Simulation summary

Compound	Space group	Method	Result
Al$_2$Se$_3$	Cc	r²SCAN	Fröhlich coupling α of the electrons 0.70; binding of the electrons' large polaron 24.0 meV; Fröhlich coupling α of the holes 1.66; binding of the holes' large polaron 60.3 meV; mean energy of the longitudinal polar phonons 34 meV; electronic permittivity behind the polarons 5.35
SbF$_5$	I4/m	r²SCAN	Fröhlich coupling α of the electrons 4.32; binding of the electrons' large polaron 208.3 meV; Fröhlich coupling α of the holes 22.64; mean energy of the longitudinal polar phonons 45 meV; electronic permittivity behind the polarons 2.12; static permittivity behind the polarons 5.5
Hg$_2$SnSe$_4$	I-4	r²SCAN+rVV10	Fröhlich coupling α of the electrons 0.39; binding of the electrons' large polaron 6.0 meV; Fröhlich coupling α of the holes 0.97; binding of the holes' large polaron 15.2 meV
ordered BiI$_{2.5}$Cl$_{0.5}$	Cm	r²SCAN+rVV10	Fröhlich coupling α of the electrons 2.15; binding of the electrons' large polaron 38.0 meV; mean energy of the longitudinal polar phonons 17 meV; static permittivity behind the polarons 12.1